| compound | space group | system | theory | remark | electronic specific heat coefficient [mJ/(mol K²)] |
|---|---|---|---|---|---|
| (0 1 0) W2CoNi surface | C2/m, #12 | 5.5 Å film | PBEsol+DMFT | - | 18.212 |
| Hf2Mn | I4/mmm, #139 | - | PBEsol+DMFT | - | 14.907 |
| NiAs-type TiTe | P63/mmc | - | PBEsol+DMFT | - | 6.288 |
| TiNb3W3Al | R3, #146 | -0.75% uniaxial strain along [11-20] | PBEsol+DMFT | - | 8.928 |
| BaNbO3 | P6_3/mmc, #194 | - | PBEsol+DMFT | - | 4.125 |
| Fe6NiPtN2 | P4/mmm, #123 | P4/mmm order with 67% unlike pairs | PBEsol+DMFT | - | 200.5 |
| CaRhP | P6_3/mmc, #194 | - | PBEsol+DMFT | - | 4.626 |
| Ti2WAl | Fm-3m | - | PBEsol+DMFT | - | 8.484 |
| MoSe2F | R-3m, #166 | - | PBEsol+DMFT | doubtful: the cell's symmetry or starting geometry may have kept it from a lower structure | 5.972 |
| Co3PtNi2 | P2/m, #10 | - | PBEsol+DMFT | - | 135.00 |
| TiAgB | P-3m1 | - | PBEsol+DMFT | - | 3.717 |
| Co4Ni | I4/m, #87 | - | PBEsol+DMFT | - | 77.70 |